{"formula": "tetragonal LuFe₂P₂", "sg": "I4/mmm", "xc": "PBE", "volume of the conventional unit cell (Z = 2) [Å³]": 134.2}
{"formula": "rhombohedral Ba₂Te", "sg": "R3̄m", "xc": "r2SCAN", "volume of the unit cell (hexagonal axes) [Å³]": 498.1, "number of formula units Z": 3}
{"formula": "triclinic Ba₅Ca₃Cd₂", "sg": "P1", "xc": "r2SCAN", "conventional cell volume [Å³]": 467.9, "number of formula units Z": 1}
{"formula": "triclinic arsenic trisulfide", "sg": "P1̄", "xc": "PBE+D3(BJ)", "unit cell volume [Å³]": 471.8, "number of atoms in the cell": 20}
{"formula": "orthorhombic Nb₉Cu", "sg": "Cmmm", "xc": "PET-OMat-S (machine-learned potential)", "unit-cell volume [Å³]": 355.0, "number of formula units Z": 2, "volume per atom [Å³]": 17.75}
{"formula": "monoclinic LiTl₂TaS₄", "sg": "C2", "xc": "r2SCAN+rVV10", "volume of the unit cell [Å³]": 416.5, "number of formula units Z": 2}
{"formula": "layered α-lithium aluminate", "xc": "SevenNet-l3i5 (machine-learned potential)", "cell volume (hexagonal axes, Z = 3) [Å³]": 99.62}
{"formula": "trigonal Ca₄Bi₂O₉", "sg": "P3̄c1", "xc": "r2SCANh", "unit cell volume (30 atoms) [Å³]": 429.6}
{"formula": "monoclinic LiSbO₂", "sg": "C2/c", "xc": "r2SCAN+rVV10", "unit-cell volume [Å³]": 240.6, "number of formula units Z": 4}
{"formula": "Sn2AlNbO6", "sg": "Pmm2", "xc": "PBEsol", "remark": "doubtful: it relaxed to a cell whose proportions differ from the given one's by over 8%", "unit cell volume (10 atoms) [Å³]": 122.5}
{"formula": "tetragonal BeAg₂I₄", "sg": "I4̄2m", "xc": "PET-OMAD-S (machine-learned potential)", "unit cell volume (14 atoms) [Å³]": 469.9}
{"formula": "tetragonal PdTl₂Br₄Cl₂", "sg": "I4/mmm", "xc": "PET-MAD-S 1.6 (machine-learned potential)", "volume of the unit cell (18 atoms) [Å³]": 519.5}
{"formula": "trigonal La₄Sb₂S₃", "sg": "P3̄m1", "xc": "HSE06+D3(BJ)", "volume of the conventional unit cell (Z = 1) [Å³]": 271.2}
{"formula": "tetragonal Fe₂Co₃Cu₃", "sg": "P4mm", "xc": "r2SCAN", "conventional cell volume (8 atoms) [Å³]": 91.12, "volume per atom [Å³]": 11.39}
{"formula": "Sn5Ge4Pb3", "sg": "Cm", "xc": "PBEsol", "conventional cell volume (Z = 2) [Å³]": 767.8}
{"formula": "Mg2NbN3", "sg": "R3c", "xc": "r2SCAN", "unit cell volume (hexagonal axes) [Å³]": 386.3, "number of formula units Z": 6}